Computed values

RbZn(HSeO3)2Br (space group P2/c) (at 300 K) was studied in r²SCAN, where its frequency below which phonons contribute 50% of κ_L in 100 nm grains equals 38 cm⁻¹ and its frequency below which phonons contribute 90% of κ_L in 100 nm grains equals 180 cm⁻¹.

NiBaP₂O₇ (space group P1̄) (at a temperature of 600 K) was studied in r2SCAN+U, where its frequency below which phonons contribute 50% of κ_L in 100 nm grains equals 59 cm⁻¹ and its frequency below which phonons contribute 90% of κ_L in 100 nm grains equals 387 cm⁻¹.

Mg₅SrSb₄ (space group P3̄m1) (at a temperature of 300 K) was studied in r2SCAN+rVV10, where its frequency below which phonons contribute 50% of κ_L in 100 nm grains equals 61 cm⁻¹ and its frequency below which phonons contribute 90% of κ_L in 100 nm grains equals 122 cm⁻¹.

Within r2SCAN+rVV10, CdHgS₂ (space group P4̄m2) (at a temperature of 300 K) is found to have a frequency below which phonons contribute 50% of κ_L in 100 nm grains of 53 cm⁻¹ and a frequency below which phonons contribute 90% of κ_L in 100 nm grains of 115 cm⁻¹.

RuFeTiGe (space group F4̄3m) (at a temperature of 300 K) was studied in r²SCAN, where its frequency below which phonons contribute 50% of κ_L in 100 nm grains equals 140 cm⁻¹ and its frequency below which phonons contribute 90% of κ_L in 100 nm grains equals 250 cm⁻¹.

Th₂NaRb₃S₆ (space group C2/m) (at a temperature of 600 K) was studied in r2SCAN+rVV10, where its frequency below which phonons contribute 50% of κ_L in 100 nm grains equals 41 cm⁻¹ and its frequency below which phonons contribute 90% of κ_L in 100 nm grains equals 93 cm⁻¹.

Within r2SCAN+U, BaFeSe₂O₈ (space group P1̄) (at a temperature of 600 K) is found to have a frequency below which phonons contribute 50% of κ_L in 100 nm grains of 55 cm⁻¹ and a frequency below which phonons contribute 90% of κ_L in 100 nm grains of 199 cm⁻¹.

Within r²SCAN, MnAlCr4S8 (space group F-43m) (at 600 K) is found to have a frequency below which phonons contribute 50% of κ_L in 100 nm grains of 73 cm⁻¹ and a frequency below which phonons contribute 90% of κ_L in 100 nm grains of 197 cm⁻¹.

Within r2SCAN+rVV10, Ba2MgSbAs (space group Cmc21) (at 300 K) is found to have a frequency below which phonons contribute 50% of κ_L in 100 nm grains of 37 cm⁻¹ and a frequency below which phonons contribute 90% of κ_L in 100 nm grains of 85 cm⁻¹.

Within r²SCAN, Ba7Ti2Ta4O21 (space group R-3m) (at 300 K) is found to have a frequency below which phonons contribute 50% of κ_L in 100 nm grains of 63 cm⁻¹ and a frequency below which phonons contribute 90% of κ_L in 100 nm grains of 321 cm⁻¹.

MnInMoF6 (space group P-31c) (at 300 K) was studied in r2SCAN+U, where its frequency below which phonons contribute 50% of κ_L in 100 nm grains equals 45 cm⁻¹ and its frequency below which phonons contribute 90% of κ_L in 100 nm grains equals 241 cm⁻¹.

Al₂Ga₂Bi₂O₉ (space group Pbam) (at a temperature of 300 K) was studied in r²SCAN, where its frequency below which phonons contribute 50% of κ_L in 100 nm grains equals 69 cm⁻¹ and its frequency below which phonons contribute 90% of κ_L in 100 nm grains equals 272 cm⁻¹.

Ba2FeScO5 (space group P21/m) (at 300 K) was studied in r2SCAN+U, where its frequency below which phonons contribute 50% of κ_L in 100 nm grains equals 64 cm⁻¹ and its frequency below which phonons contribute 90% of κ_L in 100 nm grains equals 313 cm⁻¹.

Within r²SCAN, LaSiP₃ (space group P2₁/c) (at a temperature of 600 K) is found to have a frequency below which phonons contribute 50% of κ_L in 100 nm grains of 57 cm⁻¹ and a frequency below which phonons contribute 90% of κ_L in 100 nm grains of 165 cm⁻¹.

Within r2SCAN+rVV10, Bi₂BaO₄ (space group C2/m) (at a temperature of 300 K) is found to have a frequency below which phonons contribute 50% of κ_L in 100 nm grains of 54 cm⁻¹ and a frequency below which phonons contribute 90% of κ_L in 100 nm grains of 362 cm⁻¹.

InSb-IV (space group Cmcm) (at a temperature of 300 K) was studied in r2SCAN+rVV10, where its frequency below which phonons contribute 50% of κ_L in 100 nm grains equals 51 cm⁻¹ and its frequency below which phonons contribute 90% of κ_L in 100 nm grains equals 95 cm⁻¹.

Within r²SCAN, PdEuKO₃ (space group C2/m) (at a temperature of 300 K) is found to have a frequency below which phonons contribute 50% of κ_L in 100 nm grains of 64 cm⁻¹ and a frequency below which phonons contribute 90% of κ_L in 100 nm grains of 193 cm⁻¹.

Ca₃BO₃P (space group P6₃/mmc) (at a temperature of 600 K) was studied in r²SCAN, where its frequency below which phonons contribute 50% of κ_L in 100 nm grains equals 88 cm⁻¹ and its frequency below which phonons contribute 90% of κ_L in 100 nm grains equals 227 cm⁻¹.

Within r2SCAN+U, BaVP₂O₈ (space group C2/m) (at a temperature of 600 K) is found to have a frequency below which phonons contribute 50% of κ_L in 100 nm grains of 151 cm⁻¹ and a frequency below which phonons contribute 90% of κ_L in 100 nm grains of 503 cm⁻¹.

Within r2SCAN+rVV10, Hg2WO4 (space group C2/c) (at 300 K) is found to have a frequency below which phonons contribute 50% of κ_L in 100 nm grains of 39 cm⁻¹ and a frequency below which phonons contribute 90% of κ_L in 100 nm grains of 296 cm⁻¹.

Within r2SCAN+rVV10, CdCuAgGeSe₄ (space group I4̄) (at a temperature of 300 K) is found to have a frequency below which phonons contribute 50% of κ_L in 100 nm grains of 38 cm⁻¹ and a frequency below which phonons contribute 90% of κ_L in 100 nm grains of 99 cm⁻¹.

Within r²SCAN, SrLi₂GeS₄ (space group I4̄2m) (at a temperature of 300 K) is found to have a frequency below which phonons contribute 50% of κ_L in 100 nm grains of 69 cm⁻¹ and a frequency below which phonons contribute 90% of κ_L in 100 nm grains of 190 cm⁻¹.

Within r²SCAN, HoKP₄O₁₂ (space group C2/c) (at a temperature of 300 K) is found to have a frequency below which phonons contribute 50% of κ_L in 100 nm grains of 63 cm⁻¹ and a frequency below which phonons contribute 90% of κ_L in 100 nm grains of 463 cm⁻¹.

SrBOF₃ (space group P2₁/c) (at a temperature of 300 K) was studied in r²SCAN, where its frequency below which phonons contribute 50% of κ_L in 100 nm grains equals 105 cm⁻¹ and its frequency below which phonons contribute 90% of κ_L in 100 nm grains equals 537 cm⁻¹.